Computed values

rhombohedral DySe2Tl [R-3m], interstitial thallium (Tl_i)
functional: r²SCAN+rVV10 with HSE06 band edges
N_unpaired (q = +1): 0.00
N_unpaired (q = 0): 1
N_unpaired (q = -1): 0.00

orthorhombic AgCaLa2 [Immm]
functional: r²SCAN
Ca-site V_zz: 1.74 ×10²¹ V/m²
EFG asymmetry (Ca): 0.17
magnitude of the Ca quadrupole coupling constant: 1.72 MHz
highest Ca NQR frequency: 0.367 MHz
La-site V_zz: -18.6 ×10²¹ V/m²
EFG asymmetry (La): 0.23

orthorhombic CrN4Sr3 [Pbca]
functional: r²SCAN
average QTAIM atomic volume of Sr: 18.2 Å^3
average QTAIM atomic volume of Cr: 7.7 Å^3
average QTAIM atomic volume of N: 18.5 Å^3

VHSeS [R3m]
functional: r²SCAN+rVV10
electron effective mass: 1.00 mₑ

WMoS4 [Cmm2]
functional: r²SCAN and r²SCAN+rVV10
maximum polar-mode LO frequency ω_LO: 459 cm⁻¹

monoclinic Na3NbPb2Se6 [C2/m]
functional: r²SCAN+rVV10
average QTAIM atomic volume of Na: 9.7 Å^3
average QTAIM atomic volume of Pb: 24.4 Å^3
average QTAIM atomic volume of Nb: 13.8 Å^3
average QTAIM atomic volume of Se: 35.1 Å^3

rhombohedral AsLa8S3Te4 [R-3m]
functional: r²SCAN+rVV10
D(E_F): 0.37 per eV per atom

tetragonal OScY2Zn [P4/mmm]
functional: r²SCAN
Y-site V_zz: -1.55 ×10²¹ V/m²
EFG asymmetry (Y): 0.42
Sc-site V_zz: -3.82 ×10²¹ V/m²
EFG asymmetry (Sc): 0.00
magnitude of the Sc quadrupole coupling constant: 20.3 MHz
highest Sc NQR frequency: 4.35 MHz